DFT results

formula; space group; functional; result
AuCuK2I6; I4/mmm; PBEsol; "conventional cell volume 736.1 Å³; number of formula units Z 2"
PbSiGe2; R3m; PBEsol; conventional cell volume (hexagonal axes, Z = 3) 312.5 Å³
InSe; I4/mmm; r2SCAN+rVV10; conventional cell volume (8 atoms) 197.3 Å³
Zr2Co2Si; C2/c; r2SCAN; conventional cell volume (20 atoms) 304.2 Å³
ordered LaAl0.75In0.25Se2; Cm; PET-OMat-S (machine-learned potential); conventional cell volume (32 atoms) 818.8 Å³
Pb6Sn4S6Te3Se; Cm; PET-MAD-S 1.6 (machine-learned potential); "conventional cell volume 1152 Å³; number of formula units Z 2"
In3AsSSe2; Pmn2_1; PBEsol; "conventional cell volume (Z = 2) 396.6 Å³; volume per atom 28.33 Å³"
Al5Cu6; Cm; r2SCAN; "conventional cell volume (22 atoms) 287.1 Å³; volume per atom 13.05 Å³"